Calculated properties

Co3NiSi8 in Pm-3m, cubic was studied in SevenNet-0 (machine-learned potential), where its cell volume V (12 atoms) equals 155.4 Å³.

Within HSE06, LuCuGe in P6_3mc, hexagonal is found to have a cell volume V of 108.4 Å³ and a number of formula units Z of 2.

Within r2SCAN, Hf3Fe2Ni2Si4 in Imm2, orthorhombic is found to have a cell volume V of 310.0 Å³, a number of formula units Z of 2 and a volume per atom of 14.09 Å³.

RbReO4 (rubidium perrhenate) in I4_1/a, tetragonal was studied in r2SCAN, where its cell volume V (Z = 4) equals 450.7 Å³.

Within PBEsol, Sr4MgZn3 in I4/mmm is found to have a cell volume V of 945.8 Å³ and a number of formula units Z of 4.

Gd8Lu7RhO24 in P-1, triclinic was studied in r2SCAN, where its cell volume V (Z = 1) equals 538.4 Å³.

Within LDA, monoclinic indium(II) selenide is found to have a cell volume V (8 atoms) of 197.3 Å³.

Within optB88-vdW, α-germanium(II) telluride in R3m, rhombohedral is found to have a cell volume V (hexagonal axes) of 177.0 Å³, a number of atoms in the cell of 6 and a volume per atom of 29.50 Å³.

Ir2PdAl3 in P4/mmm, tetragonal was studied in PET-OMat-S (machine-learned potential), where its cell volume V equals 84.18 Å³ and its number of atoms in the cell equals 6.

Pt2Ge3 in Pnma, orthorhombic was studied in PBEsol, where its cell volume V (20 atoms) equals 346.5 Å³ and its volume per atom equals 17.33 Å³.

Hg5SeTe4 in Cm, monoclinic was studied in Stillinger-Weber (force field), where its cell volume V (20 atoms) equals 650.6 Å³.

Ca2HfRuO6 in I4/m, tetragonal was studied in PBE+rVV10L, where its cell volume V (Z = 2) equals 245.8 Å³.

Within optB86b-vdW, Ba2PtGa in R3m, rhombohedral is found to have a cell volume V (hexagonal axes) of 439.7 Å³ and a number of formula units Z of 3.

Within r2SCAN, Sc5Sn2Sb in I4/mcm, tetragonal is found to have a cell volume V (32 atoms) of 750.1 Å³.

Li2ZnTaO4 in P-6m2 was studied in PBE, where its cell volume V equals 90.85 Å³ and its number of formula units Z equals 1.

Ge3Si in P3m1, trigonal was studied in GFN1-xTB (tight binding), where its cell volume V equals 284.8 Å³ and its number of formula units Z equals 3.